Computed values

Calculations on Mn2O8Pd3 (C2/m) with r²SCAN+U yield a ΔE_hull of 116 meV per atom and a theoretical density of 6.05 g/cm^3.